Simulation summary

crystal, symmetry, functional, result
rhombohedral RbGeP, R3m, HSE06+D3, "unit cell volume (hexagonal axes, 9 atoms) 228.2 Å³"
PbCdSe2, R3m, PBEsol, unit cell volume (hexagonal axes) 782.2 Å³; number of formula units Z 6; volume per atom 32.59 Å³